According to r²SCAN, Cu5As (P-62m) has a ΔE_hull of 47 meV/atom, a cohesion energy of 3.68 eV/atom, a total density of states (TDOS) at E_F of 0.35 per eV per atom, a γ_bare of 4.98 mJ/(mol K²) and a calculated density of 8.85 g/cc.
At the r²SCAN level, TaV6Mo5 (Cmmm) shows a ΔE_hull of 42 meV/atom, a cohesion energy of 5.45 eV/atom, a total density of states (TDOS) at E_F of 0.91 per eV per atom, a γ_bare of 25.8 mJ/(mol K²), a calculated density of 9.22 g/cc and a formation energy per atom including spin-orbit coupling of -0.102 eV/atom.
At the r²SCAN level, hexagonal Ti5Sb3Se (P63/mcm) shows a ΔE_hull of 64 meV/atom, a cohesion energy of 4.39 eV/atom, a total density of states (TDOS) at E_F of 0.79 per eV per atom, a γ_bare of 16.65 mJ/(mol K²), a calculated density of 6.86 g/cc and a formation energy per atom including spin-orbit coupling of -0.659 eV/atom.
According to r2SCAN+rVV10, orthorhombic Ca3Pt2Bi3 (Cmcm) has a ΔE_hull of 36 meV/atom, a cohesion energy of 4.16 eV/atom, a total density of states (TDOS) at E_F of 0.31 per eV per atom, a γ_bare of 5.76 mJ/(mol K²), a calculated density of 9.16 g/cc and a formation energy per atom including spin-orbit coupling of -0.795 eV/atom.